[r²SCAN+rVV10] CsAu3Cd4 in P4/mmm: cell volume (Z = 1) = 201.4 Å³
[DFT-r2SCAN] alpha-gallium fluoride: cell volume (hexagonal axes, Z = 6) = 276.5 Å³
[DFT-HSE06] In4N2PAs in Cm: cell volume = 333.1 Å³, number of formula units Z = 2, volume per atom = 20.82 Å³
[DFT-r2SCAN] LiCuS in Cmcm: cell volume = 239.5 Å³, number of formula units Z = 4
[r²SCAN-L] Pt2CuAs in Fm-3m: cell volume (16 atoms) = 242.2 Å³
[r²SCAN+rVV10] AgI in Cmcm: cell volume = 243.8 Å³, number of atoms in the cell = 8
[r²SCAN+rVV10] Cu2Sb-type MnZnSb: cell volume (6 atoms) = 109.3 Å³
[DFT-r2SCAN] Ba3Mg8Zn3 in Immm: cell volume = 815.4 Å³, number of atoms in the cell = 28
[DFT (LDA)] Pb2Se3S in Fmm2: cell volume = 607.5 Å³, number of formula units Z = 4
[DFT-PBE] NaAg4Cl5 in C2/m: cell volume (Z = 2) = 444.3 Å³, volume per atom = 22.21 Å³
[DFT-r2SCAN] Pd6SnSb in P4/mmm: cell volume (Z = 1) = 129.0 Å³, volume per atom = 16.12 Å³
[DFT-r2SCAN] BAsS4 in I-4: cell volume (Z = 2) = 247.2 Å³, volume per atom = 20.60 Å³
[MACE-MPA-0 (machine-learned potential)] Mn8P2Sb5As in Cm (remark: doubtful): cell volume = 565.9 Å³, number of atoms in the cell = 32
[HSE06+D3] In2Al5GaTe3SeS4 in Cm: cell volume (32 atoms) = 858.4 Å³
[DFT-r2SCAN] Ac2O3 (actinium oxide) in Cmcm: cell volume (40 atoms) = 737.6 Å³, volume per atom = 18.44 Å³
[rev-vdW-DF2] TiMo2ReTe8 in Pmm2: cell volume (12 atoms) = 305.2 Å³